Computed values

[N12] YCuMnGe2 (space group I-4m2): total magnetic moment per atom = 0.55 μB per atom